Within r²SCAN+rVV10, RbPrS2 (space group R-3m) is found to have an average net Bader charge per Rb atom of 0.80 e, an average net Bader charge per Pr atom of 1.97 e and an average net Bader charge per S atom of -1.39 e.
SrGeN (space group P4/nmm) was studied in r²SCAN, where its average net Bader charge per Sr atom equals 1.46 e, its average net Bader charge per Ge atom equals 0.28 e and its average net Bader charge per N atom equals -1.74 e.
Within r²SCAN+U, Sr2ZrWO6 (space group P-1) is found to have an average net Bader charge per Sr atom of 1.62 e, an average net Bader charge per Zr atom of 2.61 e, an average net Bader charge per W atom of 2.50 e and an average net Bader charge per O atom of -1.39 e.
Within r²SCAN+rVV10, Ag2CuI3 (space group Cmc21) is found to have an average net Bader charge per Ag atom of 0.33 e, an average net Bader charge per Cu atom of 0.38 e and an average net Bader charge per I atom of -0.35 e.
Within r²SCAN, Th2TiN4 (space group Cmce) is found to have an average net Bader charge per Th atom of 2.43 e, an average net Bader charge per Ti atom of 2.07 e and an average net Bader charge per N atom of -1.73 e.
Within r²SCAN, Ba2Ni2Ga3 (space group C2/m) is found to have an average net Bader charge per Ba atom of 1.05 e, an average net Bader charge per Ni atom of -0.58 e and an average net Bader charge per Ga atom of -0.31 e.
Ba2GeSe (space group Cmcm) was studied in r²SCAN+rVV10, where its average net Bader charge per Ba atom equals 1.30 e, its average net Bader charge per Ge atom equals -1.14 e and its average net Bader charge per Se atom equals -1.45 e.
Within r²SCAN, La2Mg3Al (space group R-3m) is found to have an average net Bader charge per La atom of 0.88 e and an average net Bader charge per Al atom of -2.33 e.